Calculations on Ca5TeSe4 (Immm) (pressure: 1.5 GPa) with rev-vdW-DF2 yield an average volume per atom of 26 Å^3/atom.
Calculations on RbAgO2 (Cmcm) with r²SCAN yield an average volume per atom of 21 Å^3/atom.